Calculated properties

At the r2SCAN meta-GGA level, the crystalline Nb<sub>3</sub>TaC<sub>4</sub>/a-HfO<sub>2</sub> interface, with 7 O/nm² at the interface (remark: a learned potential made the glass; this method failed its lab check) shows an effective work function of 4.063 eV.
At the r2SCAN meta-GGA level, MnPt<sub>6</sub>Ge (space group P4/mmm) (remark: metallic, and in good metals electrons carry most of the heat) shows a bulk over shear modulus of 3.10, a longitudinal sound speed of 4.26 km/s, a transverse sound speed of 2.02 km/s, a mean sound speed of 2.27 km/s, a Debye temperature of 274 K and a minimum lattice thermal conductivity of 0.76 W/(m K).
According to r2SCAN meta-GGA, Al3BN4 (space group P-43m) (at 1.5 GPa) has a volume of 9 Å³/atom.
According to DFT-LDA, Na<sub>3</sub>LiSe<sub>2</sub> (space group P-4m2) has a volume of 23 Å³/atom.
At the r2SCAN meta-GGA level, BaCd(SeO<sub>3</sub>)<sub>2</sub> (space group Pnma) shows an electron density of states mass of 3.8 m_e, an effective density of conduction states at 300 K of 1.8e+20 per cm³, a distance to the next conduction band of 0.00 eV, a hole mass of 2.7 m_e, a hole density of states mass of 6.7 m_e and an effective density of valence states at 300 K of 4.4e+20 per cm³.
According to r2SCAN meta-GGA, Rb2K2Mg4Bi3Sb (space group I4mm) (remark: doubtful) has a hole mass (harmonic mean over directions) of 0.482 m_e.
According to r2SCAN with spin–orbit coupling, Zr<sub>2</sub>Al<sub>4</sub>C<sub>5</sub> (space group R-3m) (remark: The undoped crystal's own electrons and holes change the coefficient by 10 μV/K or more up to 10²¹ per cm³ at 300 K, up to 10²¹ at 600 K and up to 10²¹ at 900 K, and the second set's often at heavier doping and lower temperature too. Those values, of which some even have their sign reversed, hang on the overlap, and on giving electrons and holes the same relaxation time. r2SCAN can close a real gap. HSE06 gives these bands no gap) has a undoped conductivity over relaxation time (a, 300 K) of 150 ×10¹⁸ per Ω m s, a undoped conductivity over relaxation time (a, 600 K) of 160 ×10¹⁸ per Ω m s, a undoped conductivity over relaxation time (a, 900 K) of 160 ×10¹⁸ per Ω m s, a undoped conductivity over relaxation time (c, 300 K) of 24 ×10¹⁸ per Ω m s, a undoped conductivity over relaxation time (c, 600 K) of 24 ×10¹⁸ per Ω m s and a undoped conductivity over relaxation time (c, 900 K) of 23 ×10¹⁸ per Ω m s.
At the r2SCAN+U level, a (110) slab of ZnFeAlO<sub>4</sub> (space group Imma) (top layer half a plane of Zn, then FeAlO<sub>4</sub>) shows a moment within spheres of topmost atoms (Fe) of 3.86 μB.
According to r2SCAN meta-GGA, Tm(HCO<sub>2</sub>)<sub>3</sub> (space group R3m) has a hole mass (in the ab plane) of 30 m_e and a hole mass (along c) of 0.69 m_e.
At the r2SCAN meta-GGA level, YCuMgSe3 (space group P21/m) (at 300 K) shows a lattice thermal conductivity within one 100 nm grain (a) of 1.0 W/(m K), a lattice thermal conductivity within one 100 nm grain (b) of 2.0 W/(m K) and a lattice thermal conductivity within one 100 nm grain (c) of 0.89 W/(m K).
At the r2SCAN meta-GGA level, a (0001) slab of Li<sub>2</sub>AgGe (space group R-3m) (top layer Li, then Ag) shows a tensile surface stress averaged over directions of 0.4 N/m.
At the r2SCAN meta-GGA level, TiCrC<sub>2</sub> (space group P6<sub>3</sub>/mmc) shows a bulk modulus of 258 GPa.